DFT results

| Formula | Space group | Functional | Remark | Result |
|---|---|---|---|---|
| Be2HgCdS4 | I-42m | MACE-MPA-0 (machine-learned potential) | - | mean atomic volume 20 A^3/atom |
| CoS2O8 | P1 | r²SCAN+U | - | distance to the convex hull 139 meV/atom; mass density 2.81 g/cm3 |
| Pb4AuCs3 | Pmmn | r2SCAN meta-GGA | - | computed spin-orbit-corrected direct band-gap energy 0.76 eV |
| GeP bilayer | - | r²SCAN+rVV10 | this method failed a lab check: normal stiffness | normal traction–separation stiffness 29.5 GPa/nm |
| GaIr4Nb5 | P4/mmm | r2SCAN meta-GGA | - | density of states at the Fermi energy including spin-orbit interaction 0.77 per eV per atom |
| Mn3Pd5 | P4/mmm | r2SCAN meta-GGA | - | magnetic moment per atom 0.0 μB per atom |
| monolayer SnSe2 stacked on monolayer HfSeS | - | r²SCAN+rVV10 with HSE06 band edges | - | conduction band discontinuity ΔE_c (positive if higher in SnSe2) -0.328 eV |
| Cs2U2O16S3 | P-421m | r2SCAN meta-GGA | - | Cs 5p PDOS per atom integrated over occupied states 6.0; centre of gravity of the occupied Cs 5p states with respect to the top of the valence band -5.74 eV; U 6d PDOS per atom integrated over occupied states 1.7; centre of gravity of the occupied U 6d states with respect to the top of the valence band -3.78 eV; U 5f PDOS per atom integrated over occupied states 2.6; centre of gravity of the occupied U 5f states with respect to the top of the valence band -1.76 eV |
| PdAu7In4 | P-1 | r2SCAN meta-GGA | - | maximum ρλ over the transport axes 16.9 ×10⁻¹⁶ Ω m² |
| KTlNiCl6 | P-31c | r²SCAN+U+rVV10 | - | mean atomic volume 27 A^3/atom |
| Ba3Nb2O18P4 | P-1 | r2SCAN meta-GGA | - | electron band mass 11.00 m0 |
| CsAsSe3 | P21 | r²SCAN+rVV10 | - | centre of gravity of the occupied Se 4p states with respect to the top of the valence band -2.26 eV |